DFT results

Heusler NbCo2Al (space group Fm-3m), at 4 GPa | PBEsol+DMFT | electronic heat capacity coefficient: 24.772 mJ/(mol K²)
Sc3CoIn2 (space group P4/mmm), at 15 GPa | PBEsol+DMFT | electronic heat capacity coefficient: 12.720 mJ/(mol K²)